Q: What does hybrid DFT (HSE06) give for a nitrogen monovacancy in a-Si₄N₂O₅ (remark: this method failed its lab check in oxides; a learned potential made the glass; HSE06 spreads holes too much in silica; often metastable)?
A: The standard deviation of the (+2/+1) charge transition level above the VBM across sites is 0.85 eV.

Q: What does hybrid DFT (HSE06) give for Ge on Si's site in amorphous SiO2 (remark: this method failed its lab check; a learned potential made the glass; HSE06 spreads holes too much in silica)?
A: The standard deviation of the (0/-1) charge transition level above the VBM across sites is 0.12 eV, the standard deviation of the (-1/-2) charge transition level above the VBM across sites is 0.49 eV and the standard deviation of the (0/-2) charge transition level above the VBM across sites is 0.28 eV.

Task: estimate the hybrid DFT (HSE06) result for a fluorine dopant on an oxygen site in a-Al₂HfO₅ (remark: this method failed its lab check; a learned potential made the glass).
Answer: standard deviation of the (0/-1) charge transition level above the VBM across sites 0.60 eV

Q: What does hybrid DFT (HSE06) give for holes trapped by the film itself in amorphous ZrO2 (remark: this method failed its lab check; a learned potential made the glass)?
A: The standard deviation of the (+2/+1) charge transition level above the VBM across sites is 0.25 eV, the standard deviation of the (+1/0) charge transition level above the VBM across sites is 0.06 eV and the standard deviation of the (+2/0) charge transition level above the VBM across sites is 0.14 eV.

Task: estimate the hybrid DFT (HSE06) result for a niobium dopant on an aluminum site in a-AlN (remark: this method failed its lab check in oxides; a learned potential made the glass; often metastable).
Answer: standard deviation of the (0/-1) charge transition level above the VBM across sites 0.32 eV

Task: estimate the hybrid DFT (HSE06) result for a strontium dopant on an aluminum site in a-Al₂O₃ (remark: this method failed its lab check; a learned potential made the glass).
Answer: standard deviation of the (0/-1) charge transition level above the VBM across sites 0.21 eV